Computed values

FeGeO3(OH) (space group Pmn21) was studied in r²SCAN+U, where its total magnetic moment equals 0.00 μB/formula unit.

Within DFT-r2SCAN, Hf2Co5ZnB2 (space group P4/mbm, no. 127) is found to have a total magnetic moment of 0.00 μB per formula unit.

Within PBEsol+SOC, Pr2Ti2O5S2 (space group I4/mmm, no. 139) (remark: other calculations of this phase find no net moment) is found to have a magnetic moment of 3.85 μB/formula unit.

Within r²SCAN+rVV10, NaEuCl4 (space group P-1, no. 2) (remark: the magnetic order is undecided) is found to have a magnetic moment of 6.0 μB/formula unit.

Within optB88-vdW, U3Si2C2 (space group I4/mmm, no. 139) is found to have a total magnetic moment of 4.01 μB per formula unit.

Within DFT-r2SCAN, B2O3 (space group Imm2, no. 44) is found to have a total magnetization per formula unit of 0.00 μB.

Within DFT-r2SCAN, Rb2Ga2O(AsO4)2 (space group P-1) is found to have a magnetic moment per formula unit of 0.00 μB.

Within DFT-r2SCAN, Ho2O3 (space group P-3m1, no. 164) (remark: 4f moments left out) is found to have a magnetic moment per formula unit of 0.00 μB.